Simulation summary

## tetragonal Sr₂CoSi₂O₇ in No. 113
r²SCAN+U results
E_above_hull: 0.0 meV/atom
density ρ: 4.01 g/cc

## Sc2Te3 in Immm
r²SCAN+rVV10 results
remark: without LO-TO splitting
highest Γ-point phonon frequency: 243 cm^-1

## SrAlGeH in P3m1
r2SCAN results
vibrational free energy F_vib at T = 50 K: 72 meV/atom
vibrational free energy F_vib at T = 100 K: 69 meV/atom
vibrational free energy F_vib at T = 200 K: 54 meV/atom
vibrational free energy F_vib at T = 298 K: 32 meV/atom
vibrational free energy F_vib at T = 600 K: -72 meV/atom
vibrational free energy F_vib at T = 1000 K: -263 meV/atom

## Pd(100) deposited on Lu₂O₃(110), lattice match 2
r²SCAN+rVV10 results
d_min (film–substrate): 2.13 Å
interface dipole (ID): 1.93 eV

## monoclinic Ta₂NbSe₄ in No. 12
r2SCAN results
cell volume per atom: 20.2 A^3/atom

## MoMnCo2 in P4/mmm
r2SCAN results
average interband contribution to Im(ε) in the 800–2500 nm range: 31

## triclinic Nb₂MoO₈ in No. 1, O self-interstitial, at the allowed chemical potentials that minimize its formation energy
r²SCAN with HSE06 band edges results
formation energy at the VBM for charge state +4: -1.89 eV
formation energy at the VBM for charge state +3: -1.85 eV
formation energy at the VBM for charge state +1: 0.25 eV
formation energy at the VBM for charge state 0: 2.19 eV
formation energy at the VBM for charge state -1: 4.68 eV
formation energy at the VBM for charge state -2: 6.33 eV

## orthorhombic Hg₂ZnO₃ in No. 36
r²SCAN + SOC results
remark: The undoped crystal's own electrons and holes change the coefficient by 10 μV/K or more up to 10²⁰ per cm³ at 300 K, up to 10²⁰ at 600 K and up to 10²¹ at 900 K, and the second set's often at heavier doping and lower temperature too. Those values, of which some even have their sign reversed, hang on the gap, and on giving electrons and holes the same relaxation time. r2SCAN usually makes a gap too narrow. HSE06 gives these bands a gap of 0.08 eV
relaxation-time-normalized electrical conductivity of the undoped crystal parallel to the c axis at 300 K: 0.71 ×10¹⁸ per Ω m s
relaxation-time-normalized electrical conductivity of the undoped crystal parallel to the c axis at 600 K: 2.4 ×10¹⁸ per Ω m s
relaxation-time-normalized electrical conductivity of the undoped crystal parallel to the c axis at 900 K: 4.9 ×10¹⁸ per Ω m s